Calculated properties

HSE06 with spin–orbit coupling gives Ba3ScTe5 (P63/mcm) a undoped Seebeck coefficient (300 K) of -1 μV/K, a undoped Seebeck coefficient (600 K) of 1 μV/K and a undoped Seebeck coefficient (900 K) of 3 μV/K.

HSEsol predicts that Al3PAs2 (I-4m2, tetragonal) (at 2 gigapascals) has a theoretical smallest direct gap of 2.420 eV.

DFT (r2SCAN) gives GaNaH4 (Cmcm, orthorhombic) a hole mass (along c) of 1.2 m_e, a hole mass (along b) of 1.3 m_e and a hole mass (along a) of 2.1 m_e.

DFT (r2SCAN) gives Cu2YSrBaTlO7 (Pm, monoclinic) a hole mass (along a) of 0.43 m_e and a hole mass (along b) of 0.43 m_e.

DFT (r2SCAN) gives La2Fe2Si2N (C2/m) a mean Bader basin volume (La) of 21.4 Å³, a mean Bader basin volume (Fe) of 13.6 Å³, a mean Bader basin volume (Si) of 22.2 Å³ and a mean Bader basin volume (N) of 12.7 Å³.

hybrid DFT (HSE06) gives substitutional Nb on the Si site in Si2ON2 (Cmc21, orthorhombic) a transition level above valence band (-2/-3) of 6.34 eV and a transition level below conduction band (-2/-3) of 0.25 eV.

DFT (r2SCAN) gives Ru2MgLa2Sr4O12 (P4/nmm, tetragonal) a states at the Fermi level per eV per atom of its element (Sr 4d) of 0.026, a states at the Fermi level per eV per atom of its element (La 5d) of 0.003, a states at the Fermi level per eV per atom of its element (La 4f) of 0.002, a states at the Fermi level per eV per atom of its element (Ru 4d) of 0.95 and a states at the Fermi level per eV per atom of its element (O 2p) of 0.071.

hybrid DFT (HSE06) predicts that Cu3N (Pm-3m, cubic) (+0.75% biaxial strain parallel to (001)) has a density of 6.035 g/cm³, a mean distance to the nearest neighbour of 1.913 Å, a shortest distance from N to its first shell of neighbours of 1.903 Å, a longest distance from N to its first shell of neighbours of 1.923 Å and a strain normal to the (001) plane of -0.331 %. Measurements on unstrained Cu3N (D0_9, Pm-3m) find a density of 5.84 g/cm³.

hybrid DFT (HSE06) gives TiHf3O8 (I-42m, tetragonal) a theoretical least direct gap of 5.33 eV and a theoretical band gap with spin-orbit coupling of 5.15 eV.

r2SCAN+rVV10 gives IrNaCsCl6 (P312, trigonal) an energy above hull of 86 meV/atom, a cohesive energy of 3.29 eV/atom, a density of 3.21 g/cm³ and a formation energy with spin-orbit coupling of -1.387 eV/atom.

r2SCAN+rVV10 shifted to the HSE06 gap predicts that NbRbCl6 (C2/c, monoclinic) has a refractive index at long wavelengths of 2.04, an electronic permittivity of 4.15, a refractive index at 589 nm of 2.16, a birefringence at long wavelengths of 0.022, a birefringence at 589 nm of 0.038 and a Abbe number of 9.6.

DFT (r2SCAN) predicts that IrFeZr (Imma, orthorhombic) has a states at Fermi level with spin-orbit coupling of 0.58 per eV per atom and a cohesive energy with spin-orbit coupling of 6.16 eV/atom.

DFT (r2SCAN) gives AuRh2Mg6 (P-3m1, trigonal) a states at the Fermi level of 0.45 per eV per atom.

DFT (r2SCAN) predicts that NaCaNi (P-3m1) has a permittivity at 633 nm (ε1) of -3.9 and a permittivity at 633 nm (ε2) of 5.9.

DFT (r2SCAN) gives Zn2YCa (Fm-3m, cubic) a unscreened plasma energy of free electrons of 4.97 eV, a lowest plasmon of 12.32 eV, a sunlight absorbed by an opaque piece of 41 %, a daylight through a 10 nm film of 32 % and a mean interband ε2 from 800 to 2500 nm of 20.

r2SCANh predicts that MoLa2O6 (I41/acd, tetragonal) has an electronic permittivity of 4.01, a lowest optical vibration at Γ of 51 cm⁻¹ and a highest vibration at Γ, with the longitudinal shift of 937 cm⁻¹.

hybrid DFT (HSE06) predicts that Ca7BeNb8F48 (R3m) has a theoretical band gap of 1.07 eV.

hybrid DFT (HSE06) predicts that AgGeTe2 (Pmn21) has a theoretical band gap of 0.00 eV.

WC gives half-Heusler SnPtSc a density of states within about 0.2 eV of the Fermi level of 0.907 states/eV per atom and a mean Fermi velocity of 3.488 10⁵ m/s.

MACE-MPA-0 (machine-learned potential) gives ZnCdMg2Se4 (R3m, rhombohedral) an elastic constant C44 of 31.17 GPa, a Poisson's ratio (Hill average) of 0.291, a longitudinal speed of sound in a polycrystal of 4.415 km/s, a transverse speed of sound in a polycrystal of 2.396 km/s and an elastic Debye temperature of 287.7 K.

DFT (r2SCAN) gives a (0 0 1)-oriented CuYLaSi3 surface (Fmmm, orthorhombic) (outermost layer a half layer of La, subsurface 2 Si) a surface energy of 1.49 J/m2.

DFT-PBEsol gives Na2Al2P2S (C2/m) a theoretical band gap of 2.02 eV.

hybrid DFT (HSE06) gives the inner-shell 4f7/2 electrons of Bi atoms in GaBiTeCl4 (I-4, tetragonal) a binding energy from the valence band top of 155.65 eV.

DFT (r2SCAN) predicts that RhTiAs (P-62m, hexagonal) has a mean Bader basin volume (Ti) of 10.3 Å³, a mean Bader basin volume (Rh) of 17.3 Å³ and a mean Bader basin volume (As) of 17.5 Å³.

DFT (r2SCAN) gives AuHfSi (C2/m, monoclinic) a nearest neighbours (Si–Si) of 2.35 Å, a nearest neighbours (Au–Si) of 2.51 Å and a nearest neighbours (Hf–Si) of 2.76 Å.

r2SCAN+rVV10 predicts that C16H8F4N2 (C2/c, monoclinic) has an energy above hull of 355 meV/atom, a cohesive energy of 5.39 eV/atom and a density of 1.77 g/cm³.

r2SCAN+rVV10 predicts that I4/mcm W2B(001) on P63/mmc CuAlO2(10-10) has a shortest distance across of 2.02 Å and an interface dipole of 0.54 eV.

r2SCAN+rVV10 gives Se/Ta site exchange in TaSe3 (P21/m, monoclinic) (charge: 0) (remark: ends as another defect, in which an exchanged atom lies far from the site that it was given) an energy to exchange two nearby atoms of 4.67 eV.

r2SCAN+rVV10 with HSE06 band edges predicts that Pm-3m TiRu(111) on Cm AlGa3N4(010) [wurtzite (11-20)] (remark: this method failed a lab check: a barrier's change between two metals on one substrate) has an electron barrier of 1.40 eV and a hole barrier of 2.33 eV.

rev-vdW-DF2 predicts that Sn3V2S6Se4 (P3m1, trigonal) has a volume of 22.1 Å³/atom.

r2SCAN+rVV10 predicts that Ti (0001)/rutile-structured MgF2 (101) has a spacing of 1.71 Å.

DFT-PBEsol gives BiCu6SbSe8 (Amm2, orthorhombic) (+3.6% biaxial strain parallel to (001)) (remark: doubtful: the average over energy may be far from the value at the Fermi level itself, and can even change the other way) a density of states within about 0.4 eV of the Fermi level of 0.558 states/eV per atom.